Fr8Hg2As3P [Pm] / DFT-HSE06 / volumetric mass density 5.784 g/cm^3 / nearest-neighbor distance averaged over all atoms 3.192 Å / unit-cell parameter a 10.48 Å / unit cell dimension b 6.425 Å / lattice constant c 11.13 Å / ∠(a, c) of the conventional cell 110.7 deg
langasite-type Ge2La3O14SbZn3 / DFT-r2SCAN / volumetric mass density 5.83 g/cm^3
BeAg2SiS4 [I-4] / DFT-r2SCAN / volumetric mass density 4.140 g/cm^3 / nearest-neighbor distance averaged over all atoms 2.232 Å / unit-cell parameter a 5.628 Å / lattice constant c 9.651 Å / average of the 4 shortest interatomic distances from the Si site 2.138 Å
BiTeZn [Pmn21] / DFT-r2SCAN / volumetric mass density 7.955 g/cm^3 / nearest-neighbor distance averaged over all atoms 2.793 Å / unit-cell parameter a 3.991 Å / unit cell dimension b 6.010 Å / lattice constant c 6.996 Å / average of the 6 shortest interatomic distances from the Zn site 2.872 Å
amorphous Ta–Al–Hf–O (19.8 at.% Ta, 5.9 at.% Al, 5.3 at.% Hf and 69 at.% O) / r2SCAN+rVV10 (remark: a learned potential made the glass) / specific mass 7.35 g/cm^3
Be2C2Mo [P63/mmc] / DFT-r2SCAN / volumetric mass density 5.68 g/cm^3 / decomposition energy (negative if stable) 4 meV per atom / cohesive energy per atom 5.93 eV per atom
Hf3N3Y [R3m] / DFT-r2SCAN / volumetric mass density 11.29 g/cm^3 / decomposition energy (negative if stable) 9 meV per atom / cohesive energy per atom 7.07 eV per atom / electronic density of states at the Fermi level N(EF) 0.29 per eV per atom
YSF (yttrium sulfide fluoride) [Cmcm] / DFT-r2SCAN / volumetric mass density 3.76 g/cm^3 / decomposition energy (negative if stable) 30 meV per atom / cohesive energy per atom 5.97 eV per atom [measured: YSF (hexagonal β, P63/mmc): density = 3.93 g/cm³ (293 K, directly measured, not X-ray, direct density measurement)]
Ge2Bi5 [P-1] / r2SCAN+rVV10 / volumetric mass density 8.77 g/cm^3 / decomposition energy (negative if stable) 57 meV per atom / cohesive energy per atom 2.92 eV per atom / electronic density of states at the Fermi level N(EF) 0.12 per eV per atom
HfO12S3Zn [R3c] / DFT-r2SCAN / volumetric mass density 3.56 g/cm^3
amorphous Ta–La–Al–O (19.4 at.% Ta, 7.7 at.% La, 5.2 at.% Al and 67.7 at.% O) / r2SCAN+rVV10 (remark: a learned potential made the glass) / specific mass 7.05 g/cm^3
Ca2RuO5 [P-1] / DFT-r2SCAN / volumetric mass density 4.17 g/cm^3 / decomposition energy (negative if stable) 108 meV per atom / cohesive energy per atom 5.19 eV per atom / electronic density of states at the Fermi level N(EF) 0.31 per eV per atom
AgCsKO4P [Pnma] / DFT-r2SCAN / volumetric mass density 4.32 g/cm^3 / decomposition energy (negative if stable) 2 meV per atom / cohesive energy per atom 4.39 eV per atom
AsGeSe [P-3m1] / r2SCAN+rVV10 / volumetric mass density 5.50 g/cm^3 / cohesive energy per atom 3.43 eV per atom / electronic density of states at the Fermi level N(EF) 0.029 per eV per atom [measured: AsGeSe (orthorhombic): density = 5.03 g/cm³ (calculated from X-ray cell)]
Li4PdPt [P6/mmm] / DFT-PBEsol / volumetric mass density 6.84 g/cm^3 / decomposition energy (negative if stable) 1 meV per atom / electronic density of states at the Fermi level N(EF) 0.22 per eV per atom
defect chalcopyrite CdGa2S4 [I-4] / DFT-r2SCAN / volumetric mass density 3.95 g/cm^3 / decomposition energy (negative if stable) -30 meV per atom / cohesive energy per atom 3.50 eV per atom [measured: density = 4.03 g/cm³ (defect chalcopyrite)]
HfNbInC [P-3m1] / DFT-r2SCAN / volumetric mass density 9.91 g/cm^3 / decomposition energy (negative if stable) 14 meV per atom / electronic density of states at the Fermi level N(EF) 0.25 per eV per atom
BaCaMo2O8 [I-4m2] / DFT-r2SCAN / volumetric mass density 4.02 g/cm^3
LiAgB2S4 [I-4] / DFT-r2SCAN / volumetric mass density 3.54 g/cm^3 / decomposition energy (negative if stable) 32 meV per atom / cohesive energy per atom 4.20 eV per atom
Al2Br6DyP [P3] / r2SCAN+rVV10 / volumetric mass density 4.19 g/cm^3 / decomposition energy (negative if stable) 67 meV per atom
Ga2Mo4Ti [P2/m], NSP calculation / DFT-r2SCAN / volumetric mass density 8.92 g/cm^3 / cohesive energy per atom 4.92 eV per atom / electronic density of states at the Fermi level N(EF) 0.601 per eV per atom
Ti3Mn4Al [Im-3m] / DFT-r2SCAN / volumetric mass density 5.96 g/cm^3 / cohesive energy per atom 4.03 eV per atom / electronic density of states at the Fermi level N(EF) 0.79 per eV per atom
amorphous Zr–Hf–Al–Y–O (12.8 at.% Zr, 9.3 at.% Hf, 8.2 at.% Al, 5.3 at.% Y and 64.4 at.% O) / r2SCAN+rVV10 (remark: a learned potential made the glass) / specific mass 6.01 g/cm^3
As2MgZn2 [Ibca] / DFT-r2SCAN / volumetric mass density 4.77 g/cm^3 / decomposition energy (negative if stable) 49 meV per atom / cohesive energy per atom 2.46 eV per atom